Computed values

Q: What does r2SCAN give for MgIrAs [P-62m]?
A: The L* is 73, the a* coordinate in CIELAB color space is 2, the CIELAB b* is 12 and the chroma in the CIE L*a*b* colour space is 12.

Q: What does r2SCAN give for Rh1 Ru4 Zr5 [P4/mmm]?
A: The volume per atom is 17.4 Å³/atom.

Task: estimate the r2SCAN result for Ba3 Ga3 Si1 [Imm2].
Answer: Bader partial charge averaged over Ba sites 1.15 e, Bader partial charge averaged over Ga sites -0.83 e and Bader partial charge averaged over Si sites -0.96 e

Task: estimate the r2SCAN+U result for Al1 Ca10 O50 Si10 Ta1 Ti8 [P-1].
Answer: modulus of rigidity (G) 75 GPa and Young's modulus E 189 GPa

Task: estimate the r2SCAN+rVV10 with HSE06 band edges result for KCl(100)/hexagonal CdSe(10-10).
Answer: valence band offset E_v(KCl) − E_v(CdSe) -2.07 eV and conduction band offset E_c(KCl) − E_c(CdSe) 3.07 eV

Q: What does LDA give for Ga1 Ge1 Sc1 Te1 [P2/m] (superlattice with 1/1 periodicity)?
A: The D(E) averaged from about 0.4 eV below to about 0.4 eV above E_F is 0.455 states/eV per atom.

Task: estimate the HSE06 + SOC result for mobile holes (h⁺) in Ag2 Ge1 Te4 Zn1 [I-4].
Answer: maximum S²σ/τ at 300 K 4.7 ×10¹⁰ W/(m K² s), maximum S²σ/τ at 600 K 15 ×10¹⁰ W/(m K² s) and maximum S²σ/τ at 900 K 29 ×10¹⁰ W/(m K² s)

Task: estimate the r2SCAN + SOC result for CrSiO3 [C2/c].
Answer: magnetocrystalline anisotropy energy per unit volume 0.068 MJ/m³ and MAE 0.024 meV per magnetic atom